Computed values

## Fe2Zr2CSi2 [C2/m], (100) surface, 4.0 Å film
PBEsol+DMFT results
γ: 21.469 mJ/(mol K²)

## NiAg3Al6 [Pnnm]
r2SCAN meta-GGA results
ΔE_hull: 85 meV atom⁻¹
cohesive energy per atom: 3.59 eV/atom
density of states at the Fermi level: 0.23 per eV per atom
band value of the electronic specific heat coefficient: 5.4 mJ/(mol K²)
calculated density: 5.64 g/cm³

## Th5Co9Si11 [#82], double counting: fixed, bands: r2scan, kelvin: 600
r2SCAN+DMFT at 600 K with a fixed double counting results
magnetic-ion share of the DMFT DOS at the gap edge where that share is smaller (0 if gapless or if a wide band sets the gap): 0.00 %
electronic heat capacity coefficient by DMFT: 70 mJ/(mol K²)

## ordered Zr1.5Ti0.5Bi [#71]
r2SCAN meta-GGA results
ΔE_hull: 0.0 meV atom⁻¹
cohesive energy per atom: 4.79 eV/atom
density of states at the Fermi level: 0.40 per eV per atom
band value of the electronic specific heat coefficient: 2.82 mJ/(mol K²)
calculated density: 8.92 g/cm³
formation energy E_f calculated with spin–orbit coupling (SOC): -0.371 eV/atom

## ScZrIrPd [#216]
r2SCAN meta-GGA results
ΔE_hull: 34 meV atom⁻¹
cohesive energy per atom: 6.15 eV/atom
density of states at the Fermi level: 0.60 per eV per atom
band value of the electronic specific heat coefficient: 5.64 mJ/(mol K²)
calculated density: 10.19 g/cm³
formation energy E_f calculated with spin–orbit coupling (SOC): -0.912 eV/atom

## Cu2HgSnTe3S [Cm]
r2SCAN+rVV10 results
heat capacity Cv at 50 K: 91.2 J/(mol K)
heat capacity Cv at 100 K: 148.8 J/(mol K)
heat capacity Cv at 200 K: 183.2 J/(mol K)
heat capacity Cv at 298 K: 191.2 J/(mol K)
heat capacity Cv at 600 K: 197.6 J/(mol K)
heat capacity Cv at 1000 K: 199.2 J/(mol K)

## Nb12ZnGa3 [Pmmm]
r2SCAN meta-GGA results
ΔE_hull: 52 meV atom⁻¹
cohesive energy per atom: 5.63 eV/atom
density of states at the Fermi level: 1.30 per eV per atom
band value of the electronic specific heat coefficient: 49.1 mJ/(mol K²)
calculated density: 8.41 g/cm³

## Cr2FeGaN [#123]
PBEsol+DMFT results
γ: 81.10 mJ/(mol K²)

## ordered Ba0.75Sr0.25Sn3 [#25]
r2SCAN meta-GGA results
ΔE_hull: 42 meV atom⁻¹
cohesive energy per atom: 3.40 eV/atom
density of states at the Fermi level: 0.38 per eV per atom
band value of the electronic specific heat coefficient: 3.56 mJ/(mol K²)
calculated density: 6.23 g/cm³
formation energy E_f calculated with spin–orbit coupling (SOC): -0.464 eV/atom

## CoGe [#12]
r2SCAN meta-GGA results
ΔE_hull: 175 meV atom⁻¹
cohesive energy per atom: 4.23 eV/atom
density of states at the Fermi level: 0.60 per eV per atom
band value of the electronic specific heat coefficient: 2.86 mJ/(mol K²)
calculated density: 8.95 g/cm³
experiment: CoGe (Ni3Sn4 type, C2/m): density 8.24 g/cm³ (pycnometric)

## SrAlIO6 [#163]
r2SCAN meta-GGA results
heat capacity Cv at 50 K: 22.5 J/(mol K)
heat capacity Cv at 100 K: 58.5 J/(mol K)
heat capacity Cv at 200 K: 118.8 J/(mol K)
heat capacity Cv at 298 K: 158.4 J/(mol K)
heat capacity Cv at 600 K: 203.4 J/(mol K)
heat capacity Cv at 1000 K: 216.0 J/(mol K)

## La2Zn4Al3Ge [#115]
r2SCAN meta-GGA results
ΔE_hull: 61 meV atom⁻¹
cohesive energy per atom: 3.31 eV/atom
density of states at the Fermi level: 0.29 per eV per atom
band value of the electronic specific heat coefficient: 6.8 mJ/(mol K²)
calculated density: 5.78 g/cm³

## Ni3PtCu [#160], at 2.5 GPa
PBEsol+DMFT results
γ: 62.80 mJ/(mol K²)

## Hf2MnAg [#123]
r2SCAN meta-GGA results
ΔE_hull: 110 meV atom⁻¹
cohesive energy per atom: 4.73 eV/atom
density of states at the Fermi level: 0.61 per eV per atom
band value of the electronic specific heat coefficient: 5.72 mJ/(mol K²)
calculated density: 12.24 g/cm³
formation energy E_f calculated with spin–orbit coupling (SOC): -0.035 eV/atom

## Sr2NiPd3Sb4 [#115]
r2SCAN meta-GGA results
ΔE_hull: 26 meV atom⁻¹
cohesive energy per atom: 3.82 eV/atom
density of states at the Fermi level: 0.46 per eV per atom
band value of the electronic specific heat coefficient: 10.9 mJ/(mol K²)
calculated density: 7.54 g/cm³
formation energy E_f calculated with spin–orbit coupling (SOC): -0.738 eV/atom

## orthorhombic InS [#58]
DFT (PBEsol) results
direction-averaged CLTE at 300 K: 2.949 ppm/K
mode-averaged Grüneisen parameter at T = 300 K: 0.132
isobaric heat capacity Cp at T = 300 K: 46.56 J/(mol K)
entropy S at T = 298.15 K: 71.18 J/(mol K)
experiment: heat capacity 49.5 J/(mol K), standard entropy 67 J/(mol K) (298.15 K)

## BaZn6Ge2 [P4/mmm]
r2SCAN meta-GGA results
ΔE_hull: 88 meV atom⁻¹
cohesive energy per atom: 2.26 eV/atom
density of states at the Fermi level: 0.22 per eV per atom
band value of the electronic specific heat coefficient: 4.68 mJ/(mol K²)
calculated density: 6.70 g/cm³

## TlPbCo2Cl8 [#148]
r2SCAN+U+rVV10 results
ΔE_hull: 130 meV atom⁻¹
density of states at the Fermi level: 0.34 per eV per atom
band value of the electronic specific heat coefficient: 9.6 mJ/(mol K²)
calculated density: 4.29 g/cm³
formation energy E_f calculated with spin–orbit coupling (SOC): -0.951 eV/atom

## Ti6TlSb [#38], double counting: fixed, bands: r2scan, kelvin: 600
r2SCAN+DMFT at 600 K with a fixed double counting results
magnetic-ion share of the DMFT DOS at the gap edge where that share is smaller (0 if gapless or if a wide band sets the gap): 0.00 %
electronic heat capacity coefficient by DMFT: 19.76 mJ/(mol K²)

## Y5Te4Se [I4/mmm]
r2SCAN+rVV10 results
ΔE_hull: 48 meV atom⁻¹
cohesive energy per atom: 5.08 eV/atom
density of states at the Fermi level: 0.45 per eV per atom
band value of the electronic specific heat coefficient: 10.7 mJ/(mol K²)
calculated density: 6.14 g/cm³
formation energy E_f calculated with spin–orbit coupling (SOC): -1.631 eV/atom

## Gd2Al [#62]
r2SCAN meta-GGA results
ΔE_hull: 40 meV atom⁻¹
cohesive energy per atom: 4.18 eV/atom
density of states at the Fermi level: 0.78 per eV per atom
band value of the electronic specific heat coefficient: 5.49 mJ/(mol K²)
calculated density: 6.99 g/cm³
experiment: density 7.116 g/cm³ (X-ray density)

## Cu3PS4 [#121]
r2SCAN meta-GGA results
phonon entropy Sph(50 K): 24.8 J/(mol K)
phonon entropy Sph(100 K): 75.2 J/(mol K)
phonon entropy Sph(200 K): 164.0 J/(mol K)
phonon entropy Sph(298 K): 231.2 J/(mol K)
phonon entropy Sph(600 K): 361.6 J/(mol K)
phonon entropy Sph(1000 K): 461.6 J/(mol K)

## Ti2S [#58]
a learned potential, quasi-harmonic to first order, at constant pressure, without any electrons' part, on a structure that the potential relaxed and DFT didn't results
heat capacity at constant pressure at 300 K by a learned potential: 66.0 J/(mol K)

## Ta2CoB2 [P4/mbm]
r2SCAN, harmonic results
ratio of the frequencies just above and just below the lowest phonon gap in r2SCAN (1 for a gapless spectrum): 1.77
r2SCAN ZPE: 63.0 meV atom⁻¹
S_vib(298 K, r2SCAN): 105.0 J/(mol K)

## Ni2AuPb [#225]
PET-OMAD-S (machine-learned potential) results
min. optical phonon freq. at Γ (imag. as negative): 117.5 cm-1
direction-averaged CLTE at 300 K: 17.22 ppm/K
mode-averaged Grüneisen parameter at T = 300 K: 2.837
isobaric heat capacity Cp at T = 300 K: 101.00 J/(mol K)
entropy S at T = 298.15 K: 170.16 J/(mol K)

## Cs2Li14Pb3O14 [#71]
r2SCAN meta-GGA results
heat capacity Cv at 50 K: 89 J/(mol K)
heat capacity Cv at 100 K: 228 J/(mol K)
heat capacity Cv at 200 K: 488 J/(mol K)
heat capacity Cv at 298 K: 630 J/(mol K)
heat capacity Cv at 600 K: 766 J/(mol K)
heat capacity Cv at 1000 K: 802 J/(mol K)

## Sr3Ti2TaO9 [#164]
r2SCAN+U results
ΔE_hull: 0.0 meV atom⁻¹
density of states at the Fermi level: 0.16 per eV per atom
band value of the electronic specific heat coefficient: 5.7 mJ/(mol K²)
calculated density: 6.10 g/cm³
formation energy E_f calculated with spin–orbit coupling (SOC): -3.421 eV/atom

## Fe3Co5 [#69]
r2SCAN meta-GGA results
ΔE_hull: 53 meV atom⁻¹
cohesive energy per atom: 4.82 eV/atom
density of states at the Fermi level: 0.58 per eV per atom
band value of the electronic specific heat coefficient: 11.04 mJ/(mol K²)
calculated density: 8.50 g/cm³

## Rb2Au2PuSe4 [#12]
r2SCAN+rVV10 results
ΔE_hull: 50 meV atom⁻¹
cohesive energy per atom: 3.71 eV/atom
density of states at the Fermi level: 0.31 per eV per atom
band value of the electronic specific heat coefficient: 6.57 mJ/(mol K²)
calculated density: 7.64 g/cm³
formation energy E_f calculated with spin–orbit coupling (SOC): -1.065 eV/atom

## Sc4RuIr3 [Im-3m]
r2SCAN meta-GGA results
direction-averaged CLTE at 300 K: 7.594 ppm/K
mode-averaged Grüneisen parameter at T = 300 K: 1.699
isobaric heat capacity Cp at T = 300 K: 188.88 J/(mol K)
entropy S at T = 298.15 K: 246.88 J/(mol K)

## CuBiO3 [Pnma]
PBEsol+DMFT results
γ: 6.640 mJ/(mol K²)

## La2VWN4 [#51], 2 + 2 superlattice
PBEsol+DMFT results
γ: 11.240 mJ/(mol K²)